First-principles data

Q: What does DFT-r2SCAN give for Rb2CuAuF6 (space group I4/mmm)?
A: The m<sub>e</sub>* in the ab plane is 1.1 m0.

Q: What does r2SCAN+rVV10 give for orthorhombic InTa<sub>4</sub>Te<sub>6</sub>Se<sub>2</sub> (space group Imm2)?
A: The electron mass parallel to the a-axis is 1.6 m0, the b-axis electron effective mass is 1.9 m0 and the effective electron mass in the c direction is 2.2 m0.

Q: What does r2SCAN+rVV10 give for trigonal CaSn<sub>2</sub>Se<sub>3</sub> (space group P-3m1)?
A: The m<sub>e</sub>* in the ab plane is 0.19 m0 and the effective electron mass in the c direction is 0.33 m0.

Q: What does DFT-r2SCAN give for Rb3Y3PtO8 (space group R-3m)?
A: The m<sub>e</sub>* in the ab plane is 0.82 m0 and the effective electron mass in the c direction is 1.8 m0.

Task: estimate the r2SCAN+rVV10 result for hexagonal Ba<sub>3</sub>Sb<sub>2</sub>P (space group P-62m).
Answer: m<sub>e</sub>* in the ab plane 2.0 m0 and effective electron mass in the c direction 0.078 m0

Task: estimate the DFT-r2SCAN result for triclinic Ba<sub>3</sub>Bi<sub>2</sub>RuO<sub>9</sub> (space group P-1).
Answer: effective electron mass along a direction 8° from [010] 0.39 m0, electron effective mass m* along a direction tilted 9° from the reciprocal axis a* 1.2 m0 and electron effective mass along a direction 22° from [001] 4.2 m0

Q: What does DFT-r2SCAN give for tetragonal K<sub>2</sub>OsO<sub>2</sub>(OH)<sub>4</sub> (space group I4/mmm)?
A: The m<sub>e</sub>* in the ab plane is 2.5 m0 and the effective electron mass in the c direction is 4.5 m0.

Q: What does DFT-r2SCAN give for MgSeO3 (space group Pnma)?
A: The effective electron mass in the c direction is 0.98 m0, the electron mass parallel to the a-axis is 1.1 m0 and the b-axis electron effective mass is 2.7 m0.

Task: estimate the r2SCAN+rVV10 result for monoclinic Ba<sub>2</sub>SiP<sub>2</sub> (space group P2<sub>1</sub>/c).
Answer: electron effective mass perpendicular to the ab plane 0.32 m0, b-axis electron effective mass 0.53 m0 and electron mass parallel to the a-axis 0.75 m0

Q: What does DFT-r2SCAN give for monoclinic K<sub>2</sub>TiO<sub>2</sub>Se (space group C2/c)?
A: The effective electron mass in the c direction is 1.1 m0, the b-axis electron effective mass is 2.1 m0 and the electron mass parallel to the a-axis is 8.4 m0.

Q: What does r2SCAN+rVV10 give for triclinic IrV<sub>2</sub>S<sub>6</sub> (space group P-1)?
A: The electron m* at 5° relative to the a axis is 3.0 m0, the electron effective mass at 2° from the normal to the ac plane is 12 m0 and the electron effective mass along a direction 18° from [001] is 18 m0.

Task: estimate the r2SCAN+rVV10 result for monoclinic IrBrCl<sub>2</sub> (space group Cm).
Answer: electron effective mass along a direction 4° from the reciprocal axis c* 1.2 m0, electron m* at 4° relative to the a axis 2.2 m0 and b-axis electron effective mass 2.7 m0

Q: What does r2SCAN+rVV10 give for monoclinic KCu<sub>2</sub>IBrCl (space group P2<sub>1</sub>/m)?
A: The electron m* at 2° relative to the a axis is 0.33 m0, the b-axis electron effective mass is 0.42 m0 and the electron effective mass along a direction 2° from the reciprocal axis c* is 0.48 m0.

Task: estimate the r2SCAN+rVV10 result for triclinic (H<sub>3</sub>O)ReO<sub>4</sub> (space group P-1).
Answer: electron effective mass along an axis tilted 11 degrees from [110] 2.8 m0 and electron effective mass along an axis tilted 15 degrees from [1−10] 3.3 m0

Q: What does r2SCAN+rVV10 give for monoclinic magnesium formate dihydrate (C<sub>2</sub>H<sub>6</sub>MgO<sub>6</sub>) (space group P2<sub>1</sub>/c)?
A: The electron effective mass along a direction 6° from the reciprocal axis c* is 3.3 m0, the electron m* at 6° relative to the a axis is 5.9 m0 and the b-axis electron effective mass is 5.9 m0.

Q: What does DFT-r2SCAN give for monoclinic Sr<sub>7</sub>NbSi<sub>2</sub>N<sub>9</sub> (space group P2<sub>1</sub>/m)?
A: The b-axis electron effective mass is 0.38 m0, the electron effective mass along an axis tilted 10 degrees from [10−1] is 0.84 m0 and the electron effective mass m* along a direction tilted 24° from the reciprocal axis a* is 2.4 m0.

Q: What does r2SCAN+rVV10 give for Na2ReBr6 (space group R-3)?
A: The m<sub>e</sub>* in the ab plane is 4.6 m0 and the effective electron mass in the c direction is 3.8 m0.

Q: What does r2SCAN+U give for Mg(VO)2(PO4)2 (space group C2)?
A: The electron effective mass perpendicular to the ab plane is 3.0 m0, the b-axis electron effective mass is 20 m0 and the electron mass parallel to the a-axis is 34 m0.

Task: estimate the r2SCAN+U result for monoclinic Mn<sub>3</sub>FeNb<sub>8</sub>O<sub>24</sub> (space group P2).
Answer: b-axis electron effective mass 5.2 m0, electron mass parallel to the a-axis 11 m0 and effective electron mass in the c direction 16 m0

Q: What does r2SCAN+rVV10 give for CuMnInSe3 (space group Cm)?
A: The b-axis electron effective mass is 0.15 m0, the electron effective mass along an axis tilted 20 degrees from [10−1] is 0.16 m0 and the electron effective mass m* along a direction tilted 27° from the reciprocal axis a* is 0.19 m0.

Task: estimate the r2SCAN+rVV10 result for orthorhombic RbGdMnTe<sub>3</sub> (space group Cmcm).
Answer: effective electron mass in the c direction 2.8 m0, electron mass parallel to the a-axis 2.9 m0 and b-axis electron effective mass 18 m0

Task: estimate the r2SCAN+rVV10 result for Cs2NpPu2Se6 (space group C2/m).
Answer: b-axis electron effective mass 4.0 m0 and electron mass parallel to the a-axis 7.2 m0

Q: What does r2SCAN+rVV10 give for orthorhombic K<sub>2</sub>CdBrCl<sub>3</sub> (space group Immm)?
A: The b-axis electron effective mass is 0.38 m0, the electron mass parallel to the a-axis is 0.42 m0 and the effective electron mass in the c direction is 1.2 m0.

Task: estimate the DFT-r2SCAN result for rhombohedral ordered Rb<sub>0.25</sub>Na<sub>0.75</sub>NO<sub>3</sub> (space group R32).
Answer: m<sub>e</sub>* in the ab plane 2.1 m0 and effective electron mass in the c direction 5.4 m0